DFT results

Compound & Theory & Remark & Allen-Feldman thermal conductivity (600 K) [W/(m K)] \\
\hline
a-Al₀.₇₆Hf₀.₁₃Zr₀.₁₁O₀.₈₆₁N₀.₅₀₆ & r2SCAN+rVV10 & a learned potential made the glass; this method failed its lab check; its conductivities tend to be low & 1.32 \\